* RhC6N6H3 [#162], -1.2% biaxial strain in the (0001) plane: HSE06+BSE refractive index at 589 nm including excitonic effects 1.772
* Pd3NiSb8 [R-3], neutral Sb-on-Pd antisite, 24-atom cell, from the pure elements: r²SCAN+SOC (remark: doubtful: it includes the strain energy of another functional's geometry) formation enthalpy 1.87 eV
* NaLiSc2S4 [#156], 1 + 1 superlattice: vdW-DF2 average electron effective mass 0.95 m0
* PbIn2NpBr8 [#10]: r²SCAN+rVV10 average volume per atom 37.0 A^3/atom